First-principles data

We ran DFT (r2SCAN) on BaGeTeO6 (P-31c) and found that its specific heat c_v at 298 K is 0.379 J/(g K).

We ran DFT (r2SCAN) on Ba3V4O13 (C2/c) and found that its specific heat c_v at 298 K is 0.455 J/(g K).